Calculated properties

| Crystal | Symmetry | System | Theory | Remark | Result |
|---|---|---|---|---|---|
| LaIr₃Ga₂ | P6/mmm | - | DFT (r2SCAN) | - | energy above hull 0.0 meV/atom; cohesive energy 5.91 eV/atom; states at Fermi level 0.56 per eV per atom; unenhanced Sommerfeld coefficient 7.92 mJ/(mol K²); density 13.4 g/cm³; formation energy with spin-orbit coupling -0.737 eV/atom |
| Fe2AgAl3 | P4/mmm | - | PBEsol+DMFT | - | electronic heat capacity coefficient γ 25.596 mJ/(mol K²) |
| LiErS₂ | R3̄m | - | DFT (r2SCAN) | - | vibrational entropy (50 K) 10.8 J/(mol K); vibrational entropy (100 K) 36.8 J/(mol K); vibrational entropy (200 K) 86.0 J/(mol K); vibrational entropy (298 K) 121.2 J/(mol K); vibrational entropy (600 K) 188.0 J/(mol K); vibrational entropy (1000 K) 238.4 J/(mol K) |
| MnNiAl₂ | P4/mmm | - | r2SCAN, quasi-harmonic to first order, at constant pressure, with the electrons' part, if any | - | heat capacity at constant pressure at 300 K by r2SCAN 91.6 J/(mol K) |
| Sr2Rh2GeSi | P4mm | -3% biaxial strain in the (001) plane | PBEsol+DMFT | - | electronic heat capacity coefficient γ 6.864 mJ/(mol K²) |
| Ti₄Ag₃Au₃ | Cmmm | - | PBEsol+DMFT | - | electronic heat capacity coefficient γ 49.26 mJ/(mol K²) |
| HfZrNi4Ga2 | P-6m2 | - | DFT (r2SCAN) | - | energy above hull 0.0 meV/atom; cohesive energy 5.15 eV/atom; states at Fermi level 0.60 per eV per atom; unenhanced Sommerfeld coefficient 11.20 mJ/(mol K²); density 9.38 g/cm³; formation energy with spin-orbit coupling -0.610 eV/atom |
| ZrTi2CuGa2 | I4/mmm | - | PBEsol+DMFT | - | electronic heat capacity coefficient γ 14.412 mJ/(mol K²) |
| LaY₃ | P6₃/mmc | - | DFT (r2SCAN) | - | energy above hull 26 meV/atom; cohesive energy 4.05 eV/atom; states at Fermi level 0.92 per eV per atom; unenhanced Sommerfeld coefficient 8.64 mJ/(mol K²); density 4.77 g/cm³ |
| amorphous Zn–Mg–Ge–O (35.1 at.% Zn, 7.1 at.% Mg, 5.2 at.% Ge and 52.6 at.% O) | - | - | r2SCAN+rVV10 | a learned potential made the glass | vibrational entropy at 300 K 2.63 k_B per atom; zero-point energy 62.9 meV/atom |
| amorphous SiCOH (atomic ratio Si:C:O:H = 58:19:7:16, density 2.292 g/cm³) | - | - | r2SCAN+rVV10 | a learned potential made the glass | vibrational entropy at 300 K 1.64 k_B per atom; zero-point energy 104 meV/atom |
| CuMoSe₄ | P1̄ | - | PBEsol+DMFT | - | electronic heat capacity coefficient γ 6.714 mJ/(mol K²) |
| AgSb2 | P-3m1 | - | r2SCAN+rVV10 | - | energy above hull 119 meV/atom; cohesive energy 2.80 eV/atom; states at Fermi level 0.38 per eV per atom; unenhanced Sommerfeld coefficient 2.70 mJ/(mol K²); density 7.72 g/cm³; formation energy with spin-orbit coupling 0.122 eV/atom |
| FePdGa₂ | P4/mmm | - | DFT (r2SCAN) | - | energy above hull 98 meV/atom; cohesive energy 3.90 eV/atom; states at Fermi level 0.31 per eV per atom; unenhanced Sommerfeld coefficient 2.96 mJ/(mol K²); density 9.33 g/cm³ |
| Co2Ag2CuRh | C2/m | - | PBEsol+DMFT | - | electronic heat capacity coefficient γ 127.98 mJ/(mol K²) |
| CoNbPC glass (atomic ratio Co:Nb:P:C = 72:6:17:5) | - | - | DFT (r2SCAN) | a learned potential made the glass | vibrational entropy at 300 K 3.27 k_B per atom; zero-point energy 43.3 meV/atom |